According to r2SCAN, intermetallic Ba2Pd5In4 (Fmmm, no. 69) has a volume of the unit cell (44 atoms) of 1051 Å³.